DFT results

TiZr2NbN4 in P-6m2, on the lattice of HfZr2NbN4 by GGA-PBEsol => density of electronic states g(E) within roughly 0.2 eV on either side of the Fermi level 0.429 states/eV per atom
Rh1 Te2 in Pnnm, No. 58 by AM05 => density of electronic states g(E) within roughly 0.2 eV on either side of the Fermi level 0.723 states/eV per atom
antiperovskite La3AlN in Pm-3m, on the lattice of La3InN by GGA-PBEsol => density of electronic states g(E) within roughly 0.2 eV on either side of the Fermi level 0.531 states/eV per atom, GH 43.22 GPa, E_VRH 106.4 GPa, elastic constant C11 134.6 GPa, elastic constant C12 31.44 GPa, elastic constant C44 38.41 GPa
Al1 Pt1 Ti2 in I4/mmm, No. 139 by GGA-PBEsol => density of electronic states g(E) within roughly 0.2 eV on either side of the Fermi level 1.193 states/eV per atom, mean magnitude of the group velocity on the Fermi surface 3.364 10⁵ m/s, directionally averaged bare plasma frequency 5.367 eV, in-plane Drude plasma frequency 5.761 eV, bare c-axis plasma frequency ωp,c 4.477 eV, bulk resistivity × MFP, directional mean 6.984 10⁻¹⁶ Ω m²
Al3 Ir1 Ni1 Pt1 in P4mm, No. 99 by DFT-LDA => density of electronic states g(E) within roughly 0.2 eV on either side of the Fermi level 0.310 states/eV per atom
fluorite-type CoSi₂, -0.75% axial strain in the [001] direction by WC => density of electronic states g(E) within roughly 0.2 eV on either side of the Fermi level 0.335 states/eV per atom, mean magnitude of the group velocity on the Fermi surface 7.585 10⁵ m/s
V2AlC MAX phase in P63/mmc by r2SCAN meta-GGA => density of electronic states g(E) within roughly 0.2 eV on either side of the Fermi level 0.544 states/eV per atom
NbC, (001) film, about 11 Å thick, with Mo for the outermost Nb by GGA-PBEsol => density of electronic states g(E) within roughly 0.2 eV on either side of the Fermi level 0.520 states/eV per atom
B2 ScAg in Pm3̄m, No. 221, +1% axial strain in the [001] direction by GGA-PBE => density of electronic states g(E) within roughly 0.2 eV on either side of the Fermi level 0.871 states/eV per atom, mean magnitude of the group velocity on the Fermi surface 4.279 10⁵ m/s, directionally averaged bare plasma frequency 4.816 eV, in-plane Drude plasma frequency 4.795 eV, bare c-axis plasma frequency ωp,c 4.857 eV, bulk resistivity × MFP, directional mean 10.68 10⁻¹⁶ Ω m²
Ti₂CSn MAX phase in P6₃/mmc, No. 194, +1% axial strain in the [0001] direction by PW91 => density of electronic states g(E) within roughly 0.2 eV on either side of the Fermi level 0.470 states/eV per atom
Rh1 Ru2 Ta1 in P4/mmm, No. 123 by DFT-LDA => density of electronic states g(E) within roughly 0.2 eV on either side of the Fermi level 0.928 states/eV per atom, mean magnitude of the group velocity on the Fermi surface 4.848 10⁵ m/s
MoSiC2 in P63mc by GGA-PBE => density of electronic states g(E) within roughly 0.2 eV on either side of the Fermi level 0.343 states/eV per atom
Br2 Nb1 P2 W1 in P6̄m2, No. 187, biaxially strained by +1.6% in the (0001) plane, cell otherwise fixed by r2SCAN+rVV10 => density of electronic states g(E) within roughly 0.2 eV on either side of the Fermi level 0.694 states/eV per atom
TiS in P-6m2 by GFN1-xTB (tight binding) => density of electronic states g(E) within roughly 0.2 eV on either side of the Fermi level 2.086 states/eV per atom, mean magnitude of the group velocity on the Fermi surface 0.604 10⁵ m/s
hcp Y in P63/mmc, +1% biaxial strain in the (0001) plane by AM05 => density of electronic states g(E) within roughly 0.2 eV on either side of the Fermi level 1.909 states/eV per atom, mean magnitude of the group velocity on the Fermi surface 2.696 10⁵ m/s, strain energy 1.665 meV atom⁻¹, mean in-plane stress σ∥ (positive = tensile) 0.883 GPa
Cu2 Nb1 Ti1 in Pmmm, No. 47 by GGA-PBEsol => density of electronic states g(E) within roughly 0.2 eV on either side of the Fermi level 0.909 states/eV per atom, mean magnitude of the group velocity on the Fermi surface 3.939 10⁵ m/s, GH 53.48 GPa, E_VRH 144.4 GPa, directionally averaged bare plasma frequency 6.179 eV, bulk resistivity × MFP, directional mean 6.684 10⁻¹⁶ Ω m²